LiWCl6 [R3, No. 146] by r²SCAN → ρ_calc 3.36 g/cc, E_hull (compound itself excluded from the hull) 6 meV per atom, cohesive energy of the solid 3.47 eV per atom